First-principles data

Compound  Symmetry  Theory  Result
LiSrTeBr  R-3m  r²SCAN+rVV10  energy above hull 50 meV/atom; cohesive energy 3.73 eV/atom; density 4.04 g/cm³; formation energy with spin-orbit coupling -1.832 eV/atom
C10H6Br4Cl2CuN2  C2/c  r²SCAN+rVV10  energy above hull 271 meV/atom; cohesive energy 4.59 eV/atom; density 2.70 g/cm³
CuGeF5  Immm  r2SCAN meta-GGA  energy above hull 90 meV/atom; cohesive energy 3.90 eV/atom; density 4.19 g/cm³
CuAu-ordered InGaP2  -  r2SCAN meta-GGA  energy above hull 29 meV/atom; cohesive energy 3.43 eV/atom; density 4.47 g/cm³
AlAsSe4  C2/c  r²SCAN+rVV10  energy above hull 110 meV/atom; cohesive energy 3.30 eV/atom; density 3.99 g/cm³
Y3Ag4ScS8  R-3m  r²SCAN+rVV10  energy above hull 38 meV/atom; cohesive energy 4.91 eV/atom; density 5.03 g/cm³
PtSeS  R-3m  r²SCAN+rVV10  energy above hull 26 meV/atom; cohesive energy 4.38 eV/atom; density 8.10 g/cm³; formation energy with spin-orbit coupling -0.415 eV/atom
MnTeO4  P21/c  r²SCAN+U  energy above hull 26 meV/atom; density 5.75 g/cm³; formation energy with spin-orbit coupling -1.499 eV/atom
K3InAs2  Ibam  r²SCAN+rVV10  energy above hull 0.0 meV/atom; cohesive energy 2.53 eV/atom; density 3.21 g/cm³
LiEuMo2O8  P2/c  r2SCAN meta-GGA  energy above hull 20 meV/atom; cohesive energy 5.59 eV/atom; density 5.32 g/cm³
MnCr2O8  P-3  r²SCAN+U+rVV10  energy above hull 99 meV/atom; density 3.36 g/cm³
Ba2Cu7(AsO4)6  P-1  r²SCAN+U  energy above hull 0.0 meV/atom; density 5.13 g/cm³